When Cl3K2N3O5Os (#11) is calculated with r2SCAN meta-GGA, the effective hole mass parallel to a is 5.4 m_e and the hole effective mass along the b axis is 6.1 m_e.
When NaLa2TaO6 (P21/c) (+2.25% shear strain between [010] and [100]) is calculated with r²SCAN+SOC, the strain energy per atom is 1.234 meV/atom and the shear stress is 1.265 GPa.
We ran r2SCAN meta-GGA on Y7Ir2Se2 (Imm2) and found that its mean Y Bader volume is 18.9 Å^3, its mean Ir Bader volume is 39.5 Å^3 and its mean Se Bader volume is 32.5 Å^3.
When ZrNbSe3Te (Pm) (+1.5% biaxial strain in the (001) plane) is calculated with r²SCAN+rVV10, the mean atomic volume is 25.4 Å³/atom.
When bismuth magnesium telluride (Bi2MgTe4) (#166) is calculated with r²SCAN + SOC (remark: The undoped crystal's own electrons and holes change the coefficient by 10 μV/K or more up to 10¹⁸ per cm³ at 300 K, up to 10¹⁹ at 600 K and up to 10²⁰ at 900 K, and the second set's often at heavier doping and lower temperature too. Those values, of which some even have their sign reversed, hang on the gap, and on giving electrons and holes the same relaxation time. r2SCAN usually makes a gap too narrow. HSE06 gives these bands a gap of 0.16 eV), the conductivity-to-relaxation-time ratio (undoped, a direction, 300 K) is 0.14 ×10¹⁸ per Ω m s, the conductivity-to-relaxation-time ratio (undoped, a direction, 600 K) is 0.89 ×10¹⁸ per Ω m s, the conductivity-to-relaxation-time ratio (undoped, a direction, 900 K) is 2.1 ×10¹⁸ per Ω m s, the relaxation-time-normalized electrical conductivity of the undoped crystal parallel to the c axis at room temperature is 0.021 ×10¹⁸ per Ω m s, the relaxation-time-normalized electrical conductivity of the undoped crystal parallel to the c axis at 600 K is 0.12 ×10¹⁸ per Ω m s and the relaxation-time-normalized electrical conductivity of the undoped crystal parallel to the c axis at 900 K is 0.28 ×10¹⁸ per Ω m s.
We ran GGA-PBEsol on yttrium iron carbide (Y2Fe17C3) (#166) and found that its λ_ep (minority spin) is 1.07 and its λ_tr (minority spin) is 1.06.
When Dy9O5Sb5 (#85) is calculated with r2SCAN meta-GGA, the lightness in the CIE L*a*b* color space is 65, the a* is -2, the CIELAB yellow-blue coordinate b* is -4 and the chroma in the CIE L*a*b* colour space is 4.
We ran evGW0@r²SCAN on Pb5S2Se3 (I4/mmm) (+3% biaxial strain in the (001) plane) and found that its calculated band-gap energy is 0.80 eV.
We ran Boltzmann equation in r²SCAN on geikielite (MgO3Ti) (#148) and found that its ratio of coherence conductivity κ_c to total lattice thermal conductivity κ_L at room temperature (BTE with the r2SCAN functional) is 4.59 %, its ratio of largest to smallest principal lattice thermal conductivity at room temperature from the phonon Boltzmann equation at the r²SCAN level is 1.07, its lattice contribution to the thermal conductivity along the least conducting axis at room temperature, calculated by solving the BTE with the r²SCAN functional is 11.47 W/m-K, its ⟨Γ/ω⟩ (phonon BTE, r2SCAN, 300 K) is 1.76 % and its r2SCAN direction-averaged lattice thermal conductivity κ_L at room temperature is 12.02 W/m-K. In experiments on MgO3Ti (R-3), the thermal conductivity is 6.7 W/(m K) (ceramic, 298 K, 1.7% porosity).
We ran HSE06 hybrid DFT on BeCd3S2Te2 (#6) and found that its mean atomic volume is 26.9 Å³/atom.
We ran r2SCAN meta-GGA on erbium sulfide (Er2S3) (#11) and found that its energy offset between the first and second valence bands is 0.36 eV.
When a substitutional indium impurity at the zinc site (site 2 of 4) in Mg2S5SeZn4 (#8) (site fraction 1/12) is calculated with mTASK (remark: doubtful), the total spin magnetic moment of the cell is 1 Bohr magnetons.